r²SCAN gives V₂Ti₃Si₄ (space group P2₁/c, no. 14) an E_form of -0.60 eV atom⁻¹.
r²SCAN gives Ta₂Co (space group I4/mcm, no. 140) a plasma energy ħω_p of 3.7 eV, a Fermi-surface rms of the electron group velocity of 0.33 ×10⁶ m/s, a total density of states at E_F (spin up + spin down) of 0.74 per eV per atom, a λ_e-ph of 0.54, an electron-phonon coupling parameter for transport of 0.55 and a λ_tr-weighted median phonon energy of 14 meV.
r²SCAN predicts that ReOs₂ (space group Cmcm, no. 63) has a shear modulus μ of 261 GPa and an elastic modulus (E) of 649 GPa.
r²SCAN predicts that Zn₂GeSe₄ (space group I-4, no. 82) has an elastic tensor component C11 of 68.9 GPa, an elastic tensor component C12 of 39.4 GPa, an elastic tensor component C13 of 30.4 GPa, an elastic tensor component C33 of 65.0 GPa, an elastic tensor component C44 of 33.3 GPa and an elastic tensor component C66 of 43.9 GPa.
r²SCAN predicts that Sc₂Au₂Zn₁₅ (space group R-3m, no. 166) has an unscreened Drude plasma energy of 4.15 eV, a smallest eigenvalue of the unscreened plasma frequency tensor of 3.90 eV, a lowest bulk plasmon energy of 12.42 eV, a localized surface plasmon resonance quality factor −ε_1/ε_2 at 633 nm of 0.06, a solar absorptance α_s (opaque) of 35 % and a visible light transmittance of a 10 nm film of 21 %.
HSE gives Ba₃As₂O₈ (space group R-3m, no. 166) a computed smallest valence-to-conduction band gap at the same k-point of 6.447 eV.
r²SCAN predicts that Cu₄MnSe₄ (space group P-43m, no. 215) (temperature: 300) (remark: without scattering by electrons or spins; metallic, and in good metals electrons carry most of the heat; the lattice part leaves out scattering by electrons, so may be too high) has a max. principal κ_L (300 K, BTE, r2SCAN) of 3.90 W/m-K, a directionally averaged lattice thermal conductivity κ_l at room temperature for a monoisotopic composition (Peierls–Boltzmann equation, r2SCAN) of 3.93 W/m-K, a κ_lat along the a axis at room temperature from the phonon Boltzmann equation in r2SCAN of 3.90 W/m-K, a BTE-calculated b-direction phonon thermal conductivity κ_ph at room temperature in r2SCAN of 3.90 W/m-K and a κ_L along c at room temperature (r2SCAN-BTE) of 3.90 W/m-K.
r²SCAN gives beta-silicon nitride a thermal expansion contribution to the band gap temperature coefficient at room temperature of -0.02 meV/K, an implicit (lattice dilation) part of the zero-point bandgap correction of -30 meV and a thermal expansion (TE) correction to the static-lattice bandgap at room temperature of -32 meV.
r²SCAN+rVV10 gives C₁₇H₁₁ClO₂ (space group P2₁, no. 4) an elastic tensor component C46 of 0.3 GPa.
r²SCAN predicts that In vacancy in amorphous InGaZnO4 (mean over sites, Fermi level at the valence band's top, against tetragonal In) (remark: the same calculation in HSE06 failed its lab check; a learned potential made the glass) has an E_form for charge state -1 of 7.07 eV, an E_form for charge state -2 of 8.20 eV and an E_form for charge state -3 of 9.00 eV.
r²SCAN gives BeCuAgGeTe₄ (space group I-4, no. 82) a theoretical density of 5.812 g/cm3, a mean NN distance of 2.553 Å, a unit-cell edge length a of 5.947 Å, a unit-cell edge length c of 12.33 Å, an avg. distance from Cu to its 4 NNs of 2.555 Å and an avg. distance from Ag to its 4 NNs of 2.726 Å.
HSE predicts that pyrochlore Lu₂V₂O₇ has an ε_inf of 5.55, a refractive index of 2.36, a double refraction of 0.000, a R (below E_g) of 0.163 and an electronic polarisability of 17.5 Å³ per formula unit.